monoclinic Y₂Ni₂Cu (space group C2/c, No. 15); r2SCAN (remark: metallic, and in good metals electrons carry most of the heat); bulk/shear modulus ratio: 4.02; longitudinal elastic wave velocity (vl): 4.32 km/s; transverse speed of sound: 1.87 km/s; average acoustic velocity: 2.11 km/s; TD: 240 K; κ_min: 0.66 W/mK
orthorhombic YCrS₃ (space group Pnma, No. 62); r2SCAN; bulk/shear modulus ratio: 1.78; longitudinal elastic wave velocity (vl): 6.10 km/s; transverse speed of sound: 3.46 km/s; average acoustic velocity: 3.84 km/s; TD: 435 K; κ_min: 1.0 W/mK
BaTm2CuO5 (space group Pnma); r2SCAN; bulk/shear modulus ratio: 1.83; longitudinal elastic wave velocity (vl): 5.32 km/s; transverse speed of sound: 2.99 km/s; average acoustic velocity: 3.33 km/s; TD: 420 K; κ_min: 1.1 W/mK
monoclinic Y₂Fe₂C₃ (space group C2/m, No. 12); r2SCAN (remark: metallic, and in good metals electrons carry most of the heat); bulk/shear modulus ratio: 1.54; longitudinal elastic wave velocity (vl): 6.17 km/s; transverse speed of sound: 3.64 km/s; average acoustic velocity: 4.03 km/s; TD: 519 K; κ_min: 1.4 W/mK
Ag2TiSnS4 (space group Pmn21); r2SCAN; bulk/shear modulus ratio: 4.61; longitudinal elastic wave velocity (vl): 3.42 km/s; transverse speed of sound: 1.40 km/s; average acoustic velocity: 1.59 km/s; TD: 164 K; κ_min: 0.42 W/mK
trigonal TlNO₂ (space group P3₁21, No. 152); r2SCAN; bulk/shear modulus ratio: 2.64; longitudinal elastic wave velocity (vl): 2.51 km/s; transverse speed of sound: 1.26 km/s; average acoustic velocity: 1.41 km/s; TD: 165 K; κ_min: 0.43 W/mK
Sr2Sc2(B2O5)(BO3)2 (space group P-1); r2SCAN; bulk/shear modulus ratio: 2.16; longitudinal elastic wave velocity (vl): 7.11 km/s; transverse speed of sound: 3.80 km/s; average acoustic velocity: 4.25 km/s; TD: 558 K; κ_min: 1.6 W/mK
hexagonal MgNi₆P₄ (space group P6̄m2, No. 187); r2SCAN (remark: metallic, and in good metals electrons carry most of the heat); bulk/shear modulus ratio: 3.10; longitudinal elastic wave velocity (vl): 6.36 km/s; transverse speed of sound: 3.02 km/s; average acoustic velocity: 3.40 km/s; TD: 445 K; κ_min: 1.3 W/mK
orthorhombic BaCa₂ZnO₄ (space group Cmcm, No. 63); r2SCAN; bulk/shear modulus ratio: 1.80; longitudinal elastic wave velocity (vl): 6.11 km/s; transverse speed of sound: 3.45 km/s; average acoustic velocity: 3.84 km/s; TD: 465 K; κ_min: 1.2 W/mK
rhombohedral Cs₂SrP₂O₆ (space group R3̄m, No. 166); r2SCAN; bulk/shear modulus ratio: 1.94; longitudinal elastic wave velocity (vl): 4.90 km/s; transverse speed of sound: 2.71 km/s; average acoustic velocity: 3.02 km/s; TD: 345 K; κ_min: 0.85 W/mK
rhombohedral Nb₇Pt (space group R3̄m, No. 166); r2SCAN (remark: metallic, and in good metals electrons carry most of the heat); bulk/shear modulus ratio: 2.78; longitudinal elastic wave velocity (vl): 5.35 km/s; transverse speed of sound: 2.64 km/s; average acoustic velocity: 2.96 km/s; TD: 340 K; κ_min: 0.88 W/mK
tetragonal Pd₃As (space group I4̄, No. 82); r2SCAN (remark: metallic, and in good metals electrons carry most of the heat); bulk/shear modulus ratio: 6.69; longitudinal elastic wave velocity (vl): 4.29 km/s; transverse speed of sound: 1.51 km/s; average acoustic velocity: 1.72 km/s; TD: 206 K; κ_min: 0.66 W/mK